Computed values

InCuAgPd2 in R3m
functional: r²SCAN
volume: 16 A^3/atom